Computed values

Ag2MnSnSe4 in I-42m | HISS | unit cell volume: 436.0 Å³ | number of formula units Z: 2
Sr₃Au₄Al₄ in Immm, No. 71 | r2SCAN | unit cell volume: 489.5 Å³ | number of atoms in the cell: 22
TiVMoC₂ in R3m, No. 160 | PET-OMAD-S (machine-learned potential) | unit cell volume (hexagonal axes, Z = 3): 163.4 Å³ | volume per atom: 10.89 Å³
americium dioxide in Fm3̄m, No. 225 | r2SCAN-L | unit cell volume: 156.0 Å³ | number of atoms in the cell: 12 | volume per atom: 13.00 Å³
SnSi₆C₃ in R3m, No. 160 | r2SCAN+rVV10 | unit cell volume (hexagonal axes): 437.9 Å³ | number of formula units Z: 3
Pt₅InP in P4/mmm, No. 123 | SCAN | unit cell volume: 107.1 Å³ | number of atoms in the cell: 7
Ba₃Ir in P6₃/mcm, No. 193 | r2SCAN | unit cell volume: 410.5 Å³ | number of formula units Z: 2
Be₄B₆O₁₂Se in I4̄3m, No. 217 | r2SCAN | unit cell volume (46 atoms): 374.4 Å³